First-principles data

MgMnW2O8 in P-1, 2 + 2 superlattice
functional: mTASK
remark: not the ground state
magnetic moment: 0.42 μB/atom

W2Si3O12 in C2/c
functional: r2SCAN meta-GGA
magnetic moment: 0.00 μB/atom

cubic Rb2NaWF6 in Fm-3m, #225
functional: r²SCAN+U
magnetic moment: 0.30 μB/atom

monoclinic Hf3O4 in P2_1, #4
functional: r2SCAN meta-GGA
magnetic moment: 0.00 μB/atom